| crystal | space group | case | method | smallest vertical energy difference, up to 5 eV, between the electron band and the next band near the conduction band edge in HSE06 [eV] |
|---|---|---|---|---|
| Ga<sub>2</sub>AlAs<sub>3</sub> | Imm2, No. 44 | carriers: electrons | HSE06 hybrid DFT | 1.05 |